First-principles data

[r2SCAN meta-GGA] InAl7N8 in Cm, (001) surface, ending in Al2N over N, from the bulk band edges: surface EA = 2.5 eV
[r2SCAN meta-GGA] Fe8GaGe2 in #71: electric field gradient (EFG) Vzz at gallium nuclei = 0.36 ×10²¹ V/m², quadrupole asymmetry parameter for gallium = 0.79, magnitude of the Ga quadrupole coupling constant = 1.49 MHz, highest NQR transition frequency for Ga = 0.819 MHz, electric field gradient (EFG) Vzz at germanium nuclei = -0.73 ×10²¹ V/m², quadrupole asymmetry parameter for germanium = 0.43
[r2SCAN meta-GGA] Ru2PdGa3 in #65, (110) surface, outermost layer Ga, subsurface Ru, Ga and Ru: E_vac − EF = 4.5 eV
[DFT (PBEsol)] HfTi2VO8, (001)-oriented slab, about 10 Å thick (on the ordered crystal's own axes), with Se for the outermost O: density of electronic states g(E) within roughly 0.2 eV on either side of the Fermi level = 0.468 states/eV per atom, spin polarization near the Fermi level = 85.90 %, highest spin magnetic moment among all atomic sites = 1.278 μ_B
[r²SCAN with HSE06 band edges] AgNiSbS3 in #19, fluorine at the sulfur position, site 4a at 0.16 0.12 0.91: ε(+/0) − Ev = 0.95 eV, Ec − ε(+/0) = 0.78 eV, ε(0/-) − Ev = 1.06 eV, Ec − ε(0/-) = 0.67 eV
[r2SCAN meta-GGA] Ti2Rh4Zn3 in #164: bulk modulus B = 189 GPa
[HSE06 hybrid DFT] CsCl-type RuSi in Pm-3m, Si 2p3/2 core level: binding energy below the Fermi energy = 100.38 eV
[r2SCAN meta-GGA] Ti16O31 in #44: ΔEf = -3.3 eV per atom
[r2SCAN meta-GGA] SrScAu4Zn2 in #166 (remark: metallic, and in good metals electrons carry most of the heat): K/G = 3.06, vl = 3.14 km s⁻¹, transverse sound velocity = 1.50 km s⁻¹, Debye-averaged speed of sound = 1.68 km s⁻¹, Debye temperature = 183 K, minimum lattice thermal conductivity κ_min = 0.46 W/mK
[r²SCAN with HSE06 band edges] CsMgH3 in #166, scandium at the magnesium position, site 6c at 0 0 0.38, in equilibrium with the phases into which the crystal would decompose: formation energy ΔEf with the Fermi level at the center of the bandgap = 0.52 eV
[r2SCAN meta-GGA] Hf3O3N2 in Cmcm, at 300 K: κL,a = 17 W/mK, lattice contribution to the b-axis thermal conductivity = 12 W/mK, c-axis lattice thermal conductivity = 18 W/mK
[r2SCAN meta-GGA] Sr3MoN4 in Pbca: number of 4d electrons per molybdenum atom in filled states = 3.9, barycentre of the filled part of the Mo 4d band referenced to the valence band edge Ev = -3.01 eV, number of 2p electrons per nitrogen atom in filled states = 4.4, barycentre of the filled part of the N 2p band referenced to the valence band edge Ev = -1.49 eV